Simulation summary

K3Ta2AsS11 (Cc) by HSE06, corrected for spin-orbit coupling -> ΔEf -0.93 eV per atom
Ni20Hf3B6 (Fm-3m, no. 225) by r²SCAN -> N_5d(EF) of Hf in states/(eV·Hf atom) 0.61, N_3d(EF) of Ni in states/(eV·Ni atom) 0.64, N_2p(EF) of B in states/(eV·B atom) 0.34
cubic GaAs(110)/orthorhombic Sr2Ta2O7(010), fit 2 by r2SCAN+rVV10 with HSE06 band edges -> valence band lineup (GaAs measured from Sr2Ta2O7) 2.11 eV, conduction band lineup (GaAs measured from Sr2Ta2O7) -0.939 eV
Ca4HfN4 (P-1) by r²SCAN -> εs 13.7
Cu3FeS4 (I-42m) by HSE -> theoretical electronic band gap 0.00 eV
P21/m In6S7(001) on Pnma InSbS3(001) by r2SCAN+rVV10 -> work of separation W_sep 0.486 J/m2, shortest distance across the interface 2.93 Å, interfacial dipole 0.756 eV
Cs6Br5Cl (C2/m, no. 12) by r2SCAN+rVV10 -> EFG tensor eigenvalue Vzz for Cl 0.094 ×10²¹ V/m², quadrupole asymmetry parameter for chlorine 0.01, Cl quadrupolar coupling magnitude 0.186 MHz, highest Cl NQR frequency 0.093 MHz
layered RhLiO2, evaluated at temperature T = 300 K by r²SCAN -> median phonon MFP for thermal transport 7.8 nm, median speed of heat-carrying phonons 3.7 km/s, median phonon lifetime (heat-carrying modes) 1.8 ps
AgKF4 (I4/mcm, no. 140) by r²SCAN -> ΔEf -1.93 eV per atom
Mg4Ag3Ge (R-3m) by r²SCAN -> density of electronic states g(E) within roughly 0.2 eV on either side of the Fermi level 0.277 states/eV per atom
TiSrO3 (Imma, no. 74) by r²SCAN -> energy above the ground-state hull 0.0 meV atom⁻¹, cohesive energy 6.45 eV per atom, density 5.11 g cm⁻³; vs measured: TiSrO3 (isometric, Pm-3m): density 5.13 g/cm³ (single crystal)
ordered Mg0.4Zn0.6Se0.2S0.8 (I-4m2, no. 119) by r2SCAN + spin-orbit coupling -> depth of the split-off band below the valence-band maximum 0.11 eV, SOC-induced valence-band spin splitting 0.00 meV, spin splitting of the conduction band 0.00 meV